Computed values

Compound; Space group; System; Theory; Remark; Result; lab value
trigonal LaScNi2Sn2; P-3m1; -; DFT-r2SCAN; -; "elastic stiffness constant C11 181 GPa; elastic stiffness constant C12 81.9 GPa; elastic stiffness constant C13 47.9 GPa; elastic stiffness constant C33 135 GPa; elastic stiffness constant C44 47.7 GPa; elastic stiffness constant C14 11.6 GPa"; -
amorphous Hf59Ge22Ta19 oxide; -; -; r2SCAN+rVV10; a learned potential made the glass; "amorphous limit of thermal conductivity (Cahill–Pohl) at 300 K 0.85 W/m-K; high-temperature k_min from the Cahill model 0.93 W/m-K; longitudinal elastic wave speed 4.41 km s⁻¹; S-wave velocity 2.34 km s⁻¹"; -
tetragonal AgBiMo4O14; I4; -; DFT-HSE06; -; "clamped-ion dielectric permittivity ε(∞) 3.70; RI 1.92; birefringence 0.097; sub-gap reflectivity R 0.100; high-frequency polarizability α∞ 37.3 Å³ per formula unit"; -
Na3Y3NpTe8; R-3m; -; r2SCAN+rVV10 shifted to the HSE06 gap; -; "refractive index in the long-wavelength limit 2.68; clamped-ion dielectric permittivity ε(∞) 7.17; real part of the complex refractive index at 589 nm 2.94; optical anisotropy Δn in the long-wavelength limit 0.249; birefringence value (Δn) at λ = 589 nm 0.300; photon energy hν at the 1 per micron onset of direct absorption 1.79 eV"; -
ErNi2Si2; I4/mmm; -; DFT-r2SCAN; -; "ħω_p (intraband, unscreened) 5.15 eV; lowest bare plasma energy over all polarisations 4.64 eV; ħω of the lowest plasmon 17.21 eV; LSPR quality factor −ε′/ε″ (λ = 633 nm) 0.20; solar energy absorption of an opaque layer 42 %; visible light transmittance of a 10 nm film 42 %"; -
B2 LiTl(100) on top of body-centered cubic Li(100), coincidence cell 3; -; -; r2SCAN+rVV10; -; "W_sep 1.66 J/m2; shortest distance across the interface 2.88 Å; Φ(film) − Φ(substrate) 0.717 eV"; -
monoclinic NiAg2Cu5; Cm; -; BLYP; -; DOS near EF (about ±0.4 eV) 0.469 states/eV per atom; -
Pd4S; P-421c; dilute O solute on S's site; DFT-r2SCAN; -; "dissolution enthalpy under solute-saturated conditions 2.01 eV; volume change of the host lattice -5.6 Å³ per solute atom"; -
zinc-blende GaAs; F-43m; Cu on Ga's site; DD-RSH-CAM; further charges may be stable; "transition level ε(2-/-) measured from the VBM 0.86 eV; transition level ε(2-/-) measured down from the CBM 0.67 eV"; GaAs (F-43m): defect level above the valence band 0.15 eV (for Cu, double acceptor, first ionization), defect level above the valence band 0.44 eV (for Cu, substitutional, double acceptor, second acceptor level (Cu2-))
Ca3Fe2N4; Imm2; at 600 K; DFT-r2SCAN; -; "cubic force at classical thermal amplitudes (% of harmonic) 23; four-phonon percentage of the total scattering rate of heat-carrying phonons 22; percent of lattice heat conduction due to interband phonon tunneling 21"; -
orthorhombic NbPd2; Immm; -; DFT-r2SCAN; -; "dω_max/dP 2.0 cm-1/GPa; −∂ln ν/∂ln V for the topmost phonon mode 2.11; smallest Gruneisen parameter of phonon modes at 50 cm-1 and above 1.9; B 209 GPa"; -
tetragonal YIr2B2C; I4/mmm; -; AM05+SOC; doubtful: it includes the strain energy of another functional's geometry; formation energy -0.55 eV atom⁻¹; -
triclinic Ca4Ti4GeSi3O20; P1; -; DFT-r2SCAN; -; "E_above_hull 1 meV atom⁻¹; cohesion energy 6.39 eV atom⁻¹; density 3.69 g/cm3"; -
CaUP2; R-3m; -; DFT-r2SCAN; -; "⟨V_Bader⟩(Ca) 13.9 Å3; ⟨V_Bader⟩(U) 20.8 Å3; ⟨V_Bader⟩(P) 30.8 Å3"; -
trigonal Tl3Mg2CoF9; P-3m1; -; r2SCAN+U; -; avg. spin mag. moment per Co (own + induced) 3 Bohr magnetons; -
tetragonal LiLa2CuO2Se2; P-4m2; -; MACE-MPA-0 (machine-learned potential); -; cell volume per atom 18.6 Å³ per atom; -